DFT results

We ran r²SCAN on tetragonal CoIrTi4 (space group P4/nbm, #125) and found that its unit cell volume is 190.0 Å³, its number of formula units Z is 2 and its volume per atom is 15.83 Å³.
When orthorhombic O4SiSn (space group Cmmm, #65) is calculated with rigid-ion Morse (force field), the unit cell volume is 121.0 Å³ and the number of atoms in the cell is 12.
When tetragonal AuNaORb2 (space group P4/mmm, #123) is calculated with SOGGA11, the unit cell volume (5 atoms) is 198.7 Å³.
We ran r²SCAN on Ba2BC2N2(CN) (space group Cm) and found that its unit cell volume (18 atoms) is 330.1 Å³ and its volume per atom is 18.34 Å³.